DFT results

Compound	Symmetry	Method	Convex hull distance ΔE_hull [meV/atom]	Cohesive energy [eV/atom]	Density [g/cc]	Formation energy with SOC [eV/atom]
LuTeI	P3m1	r2SCAN+rVV10	45	4.35	6.62	-1.485